rock-salt TaC (Fm-3m)
functional: r2SCAN, quasi-harmonic to first order
average linear CTE at 300 K (r2SCAN): 6.0 ppm/°C
mean linear CTE (300–1000 K, r2SCAN): 7.1 ppm/°C
mode-averaged Grüneisen parameter at 300 K calculated with the r²SCAN functional: 2.14
thermal pressure coefficient αK_T at 300 K calculated with r²SCAN: 5.99 MPa/K
measured: linear thermal expansion coefficient 6.3 10⁻⁶/K (mean)

BeB2O4 (R-3)
functional: r2SCAN, quasi-harmonic to first order
average linear CTE at 300 K (r2SCAN): 2.8 ppm/°C
mean linear CTE (300–1000 K, r2SCAN): 5.5 ppm/°C
mode-averaged Grüneisen parameter at 300 K calculated with the r²SCAN functional: 0.82
thermal pressure coefficient αK_T at 300 K calculated with r²SCAN: 2.17 MPa/K

La2InTe (R-3m)
functional: r2SCAN, quasi-harmonic to first order
average linear CTE at 300 K (r2SCAN): 10.7 ppm/°C
mean linear CTE (300–1000 K, r2SCAN): 11.1 ppm/°C
mode-averaged Grüneisen parameter at 300 K calculated with the r²SCAN functional: 1.31
thermal pressure coefficient αK_T at 300 K calculated with r²SCAN: 1.54 MPa/K